compound	space group	theory	formation enthalpy [eV/atom]	experiment
Pd2AuBi	Fm-3m	r2SCAN	-0.19	-
TlSe-type thallium indium sulfide	I4/mcm, No. 140	r2SCAN+rVV10	-0.68	-
lithium cobalt iron oxide (LiCoFeO3)	C2/m, No. 12	r2SCAN+U	-1.70	-
sodium iron antimonide (NaFeSb)	P4/nmm, No. 129	r2SCAN+rVV10	-0.20	-
nickel manganese technetium oxide (NiMn2TcO6)	P21/c, No. 14	r2SCAN+U	-1.68	-
tin diiodide	Pnma, No. 62	r2SCAN+rVV10	-0.52	SnI2 (C2/m): formation enthalpy = -143.5 kJ/mol (298 K)
intermetallic Gd4Bi3	I-43d, No. 220	r2SCAN+rVV10	-1.01	-
copper iodate	P21, No. 4	r2SCAN+D4	-0.43	Cu(IO3)2 (phase not stated): formation enthalpy = -389.5 kJ/mol (298 K)